{"compound": "Ga4TeSeS2", "space_group": "P3m1", "method": "rVV10", "unit cell volume [Å³]": 203.3, "number of formula units Z": 1}
{"compound": "Ga3N2As", "space_group": "P3m1", "method": "GGA-PBEsol", "unit cell volume (Z = 1) [Å³]": 87.92}
{"compound": "In3Al2As3Bi2", "space_group": "R3m", "method": "GGA-PBEsol", "unit cell volume (hexagonal axes) [Å³]": 887.3, "number of atoms in the cell": 30}
{"compound": "MgYPd5AsP", "space_group": "P4mm", "method": "r²SCAN", "unit cell volume (9 atoms) [Å³]": 147.3, "volume per atom [Å³]": 16.37}
{"compound": "B3Sb2P", "space_group": "Cmc21", "method": "GGA-PBEsol", "unit cell volume [Å³]": 369.3, "number of formula units Z": 4, "volume per atom [Å³]": 15.39}
{"compound": "AuCoP", "space_group": "F-43m", "method": "r²SCAN", "unit cell volume [Å³]": 181.0, "number of atoms in the cell": 12}
{"compound": "Be3Cd3SeTe5", "space_group": "P3m1", "method": "SCAN+rVV10", "unit cell volume [Å³]": 325.3, "number of formula units Z": 1}
{"compound": "SrCa4CdS6", "space_group": "C2/m", "method": "HISS+SOC", "unit cell volume [Å³]": 558.1, "number of formula units Z": 2}
{"compound": "LaC2", "space_group": "Fm-3m", "method": "rSCAN", "unit cell volume [Å³]": 214.7, "number of formula units Z": 4}
{"compound": "Co3ZnSi5", "space_group": "P3m1", "method": "PET-OMAD-S (machine-learned potential)", "unit cell volume [Å³]": 115.3, "number of formula units Z": 1}
{"compound": "Ta2Be2CN2", "space_group": "R-3m", "method": "r²SCAN", "unit cell volume (hexagonal axes, 21 atoms) [Å³]": 187.7, "volume per atom [Å³]": 8.940}
{"compound": "Mg4HgI8", "space_group": "C2/m", "method": "r²SCAN+rVV10", "unit cell volume (26 atoms) [Å³]": 898.6}